Computed values

r2SCAN+U gives Na4NiOF4 [R-3m] a μ0M of 0.00 T and an energy gain of the FM state over the most stable alternative spin configuration of -19 meV per magnetic atom.
r2SCAN+rVV10 gives AgSbS2 [Fd-3m] a hole effective mass in the heaviest direction of 0.39 mₑ, a vertical energy spacing from the valence band edge to the next band below of 0.00 eV, a minimum energy separation to the next conduction band for states near the CBM of 0.03 eV, a minimum splitting between the top two valence bands near the VBM of 0.00 eV and a maximum electron or hole effective mass over all directions of 0.39 mₑ.